DFT results

Task: estimate the DFT-HSE06 result for V$_{13}$BaO$_{18}$ in P1, #1.
Answer: calculated E$_{gap}$ 1.43 eV